DFT results

Compound	Symmetry	System	Theory	Substitution energy [eV]
orthorhombic Ti5VN3	Cmmm	sulfur replacing nitrogen (S(N)) (site 4 of 4), 1 in every 12 substituted	SOGGA11	2.11